We ran r²SCAN on Al2VO4(OH)3 (space group C2/m) and found that its minimum oxygen–hydrogen bond distance d_min is 0.96 angstrom, its minimum vanadium–oxygen bond distance d_min is 1.69 angstrom and its minimum aluminum–oxygen bond distance d_min is 1.77 angstrom.

We ran r²SCAN on Sr₈AgGa₂ (space group Cm) and found that its minimum strontium–gallium bond distance d_min is 3.22 angstrom and its minimum strontium–silver bond distance d_min is 3.35 angstrom.

We ran r2SCAN+rVV10 on C14H16Ag2F6N6O8S2 (space group C2/m) and found that its minimum oxygen–hydrogen bond distance d_min is 0.97 angstrom, its minimum carbon–hydrogen bond distance d_min is 1.08 angstrom, its minimum carbon–nitrogen bond distance d_min is 1.33 angstrom, its minimum carbon–fluorine bond distance d_min is 1.34 angstrom, its minimum oxygen–sulfur bond distance d_min is 1.45 angstrom and its minimum silver–nitrogen bond distance d_min is 2.20 angstrom.

When YMg₃Pd₂ (space group P6/mmm) is calculated with r²SCAN, the minimum magnesium–palladium bond distance d_min is 2.70 angstrom and the minimum yttrium–palladium bond distance d_min is 3.27 angstrom.

We ran r2SCAN+rVV10 on NaAgHgCl4 (space group Imma) and found that its minimum mercury–chlorine bond distance d_min is 2.47 angstrom, its minimum silver–chlorine bond distance d_min is 2.63 angstrom and its minimum sodium–chlorine bond distance d_min is 2.73 angstrom.

We ran r2SCAN+rVV10 on FrRb₃Na₂Bi₂ (space group P3m1) and found that its minimum sodium–bismuth bond distance d_min is 3.35 angstrom, its minimum rubidium–sodium bond distance d_min is 3.83 angstrom, its minimum rubidium–bismuth bond distance d_min is 3.85 angstrom and its minimum francium–bismuth bond distance d_min is 3.97 angstrom.

We ran r²SCAN on SrRh₄B (space group P6/mmm) and found that its minimum rhodium–boron bond distance d_min is 2.14 angstrom, its nearest-neighbour spacing d(Rh–Rh) is 2.67 angstrom and its minimum strontium–rhodium bond distance d_min is 3.10 angstrom.

When Ca₂MgIn (space group P4/mmm) is calculated with r²SCAN, the minimum calcium–indium bond distance d_min is 3.36 angstrom and the minimum calcium–magnesium bond distance d_min is 3.36 angstrom.